Simulation summary

Task: estimate the r2SCAN result for TiIr₂Ga₂ (space group Pmmn, no. 59).
Answer: unit cell volume 160.2 Å³ and number of atoms in the cell 10

Task: estimate the r2SCAN result for AgZnInTe₂Se (space group P1, no. 1).
Answer: unit cell volume (12 atoms) 361.0 Å³ and volume per atom 30.09 Å³

Q: What does PET-MAD-S 1.6 (machine-learned potential) give for ordered In₀.₅Ga₀.₅P (space group Cm, no. 8)?
A: The unit cell volume (24 atoms) is 550.2 Å³.

Task: estimate the r2SCAN result for monoclinic ScOF.
Answer: unit cell volume (12 atoms) 137.2 Å³

Q: What does r2SCAN give for Nb3Ru (space group Fm-3m)?
A: The unit cell volume is 265.8 Å³, the number of formula units Z is 4 and the volume per atom is 16.61 Å³.

Task: estimate the PBEsol result for CsGaS₂ (space group R-3m, no. 166).
Answer: unit cell volume (hexagonal axes) 278.9 Å³ and number of formula units Z 3

Task: estimate the PBEsol result for TaAlSeCl₄ (space group C2, no. 5).
Answer: unit cell volume (14 atoms) 400.7 Å³

Task: estimate the r2SCAN result for LiRhZn (space group Pm, no. 6).
Answer: unit cell volume (6 atoms) 77.98 Å³